First-principles data

1. manganese gallium silicide (Mn2Ga2Si) (space group P-3m1), -3% biaxial strain in (0001), no Poisson relaxation: PBEsol+DMFT electronic heat capacity coefficient γ 47.685 mJ/(mol K²)
2. barium nickel silicide (BaNi3Si) (space group P4/nmm), at the lattice parameters of BaAu3Si: PBEsol+DMFT electronic heat capacity coefficient γ 93.10 mJ/(mol K²)
3. TiPtCu (space group I4mm): r2SCAN energy above hull 0.0 meV/atom, cohesive energy 5.44 eV/atom, states at Fermi level 0.48 per eV per atom, unenhanced Sommerfeld coefficient 3.42 mJ/(mol K²), density 11.8 g/cm³, formation energy with spin-orbit coupling -0.671 eV/atom
4. a-Si–B–C–N (16 at.% Si, 8 at.% B, 46 at.% C and 30 at.% N, 2.898 g/cm3): r²SCAN+rVV10 (remark: a learned potential made the glass; the alloy has partly unmixed) vibrational entropy at 300 K 0.874 k_B per atom, zero-point energy 142 meV/atom
5. W3Ir (space group Pm-3n): PET-OMAD-S (machine-learned potential) lowest optical phonon at the zone centre (negative if imaginary) 81.18 cm⁻¹, mean linear thermal expansion coefficient at 300 K 6.838 10⁻⁶/K, mean Grüneisen parameter at 300 K 2.514, heat capacity at constant pressure at 300 K 97.56 J/(mol K), entropy at 298.15 K 154.28 J/(mol K)
6. LaCoGe (space group P4/nmm), on the lattice of LaCoSi: PBEsol+DMFT electronic heat capacity coefficient γ 8.304 mJ/(mol K²)
7. lead gallium oxide (PbGa2O4) (space group Ama2): r2SCAN isochoric heat capacity (50 K) 35.7 J/(mol K), isochoric heat capacity (100 K) 70.0 J/(mol K), isochoric heat capacity (200 K) 112.0 J/(mol K), isochoric heat capacity (298 K) 135.8 J/(mol K), isochoric heat capacity (600 K) 162.4 J/(mol K), isochoric heat capacity (1000 K) 170.1 J/(mol K)
8. magnesium zinc tungsten nitride (MgZn2WN4) (space group I-42m): r2SCAN vibrational entropy (50 K) 9.6 J/(mol K), vibrational entropy (100 K) 38.4 J/(mol K), vibrational entropy (200 K) 99.2 J/(mol K), vibrational entropy (298 K) 152.0 J/(mol K), vibrational entropy (600 K) 268.8 J/(mol K), vibrational entropy (1000 K) 364.8 J/(mol K)
9. lanthanum nickel arsenide (La5Ni2As) (space group P21/c): PET-MAD, harmonic, at constant volume, on a structure that the potential relaxed and DFT didn't harmonic heat capacity at 298 K by a learned potential 196.0 J/(mol K)
10. palladium tin sulfide (PdSn4S3) (space group Pm): r²SCAN+rVV10 energy above hull 87 meV/atom, cohesive energy 3.88 eV/atom, states at Fermi level 0.16 per eV per atom, unenhanced Sommerfeld coefficient 2.96 mJ/(mol K²), density 6.16 g/cm³, formation energy with spin-orbit coupling -0.428 eV/atom
11. intermetallic MgAg2Ga2 (space group I4/mmm): r2SCAN energy above hull 105 meV/atom, cohesive energy 2.62 eV/atom, states at Fermi level 0.34 per eV per atom, unenhanced Sommerfeld coefficient 4.00 mJ/(mol K²), density 6.75 g/cm³
12. amorphous Hf46Al30Si24 oxide: r²SCAN+rVV10 (remark: a learned potential made the glass) vibrational entropy at 300 K 2.01 k_B per atom, zero-point energy 83.2 meV/atom